First-principles data

At the r2SCAN level, orthorhombic YbNiPtAs2 [Cmme] (superlattice, 1/1 stacking) shows an average volume per atom of 17.6 Å³ per atom.